Computed values

Task: estimate the r2SCAN+rVV10 with HSE06 band edges result for MgO (100) [Fm-3m] with an In (001) [I4/mmm] overlayer (remark: this method failed a lab check: a barrier's change between two metals on one substrate).
Answer: n-type SBH 3.74 eV and p-type SBH 2.96 eV

Task: estimate the r2SCAN with HSE06 band edges result for a Lu3Si5/Si (110) stack, with interfacial Ge (remark: this method failed its lab check).
Answer: n-type SBH 0.74 eV and p-type SBH 0.38 eV

Task: estimate the r2SCAN+rVV10 with HSE06 band edges result for BaTiO3 (11-20) [R3m] with a NdCd (110) [Pm-3m] overlayer (remark: this method failed a lab check: a barrier's change between two metals on one substrate; 4f levels left out).
Answer: n-type SBH 0.21 eV and p-type SBH 3.45 eV

Q: What does r2SCAN+rVV10 with HSE06 band edges give for Co (0001) in contact with HfO2 (−111) (baddeleyite type)?
A: The n-type SBH is 2.06 eV.

Task: estimate the r2SCAN+rVV10 with HSE06 band edges result for Al2O3 (100) [C2/m] with a TiAl3 (112) [I4/mmm] overlayer (remark: this method failed a lab check: a barrier's change between two metals on one substrate).
Answer: n-type SBH 2.37 eV and p-type SBH 4.27 eV

Q: What does r2SCAN+rVV10 with HSE06 band edges give for Mg3BN3 (10-10) [P6_3/mmc] with a MnIr (110) [P4/mmm] overlayer (remark: this method failed a lab check: a barrier's change between two metals on one substrate)?
A: The n-type SBH is 1.09 eV and the p-type SBH is 1.49 eV.

Task: estimate the r2SCAN with HSE06 band edges result for a MgIn/BAs (001) stack (remark: this method failed its lab check).
Answer: n-type SBH 1.40 eV and p-type SBH 0.36 eV

Task: estimate the r2SCAN+rVV10 with HSE06 band edges result for Nd2O2Te (102) [I4/mmm] with a NbPd3 (001) [I4/mmm] overlayer (remark: this method failed a lab check: a barrier's change between two metals on one substrate; 4f levels left out).
Answer: n-type SBH 0.88 eV and p-type SBH 1.29 eV